Bi4Te3S3 [R3m] by r2SCAN+rVV10 => bulk modulus 33 GPa
Hf2FeCu [Fm-3m] by PET-OMat-S (machine-learned potential) => bulk modulus 144 GPa
Fe9Co2Pd [P4/mmm] by r²SCAN => bulk modulus 186 GPa
HgZn4S3Se2 [Imm2] by r²SCAN => bulk modulus 69 GPa
Ta2InC [R-3m] by r²SCAN => bulk modulus 180 GPa
Sc4CO3 [Pm-3m] by r²SCAN => bulk modulus 189 GPa
BaPtZnGa [R3m] by r²SCAN => bulk modulus 64 GPa
Hf3TaN [Pm-3m] by SevenNet-0 (machine-learned potential) => bulk modulus 149 GPa
lithium zinc antimonide (LiZnSb) [F-43m] by r²SCAN => bulk modulus 47 GPa
ScIrGe [Pnma] by r²SCAN => bulk modulus 166 GPa
ScNiRhPt [Pmmm] by r²SCAN => bulk modulus 189 GPa
YMg2ZrAu4 [P4/mmm] by r²SCAN => bulk modulus 107 GPa
K2NiSb2 [Cmcm] by r²SCAN => bulk modulus 20 GPa
NaTlHg2Sb2 [P-3m1] by PBEsol => bulk modulus 26 GPa
Pb2As3O6Br [P21/m] by r²SCAN => bulk modulus 28 GPa
NiCoFeO4 [Imma] by r2SCAN+U => bulk modulus 200 GPa